Simulation summary

RbCd(CO3)F (P-6c2) by r²SCAN => field gradient Vzz (F) 8.14 ×10²¹ V/m², field gradient's asymmetry (F) 0.00
yttrium cobaltite (Cc) by r²SCAN => formation energy -2.5 eV per atom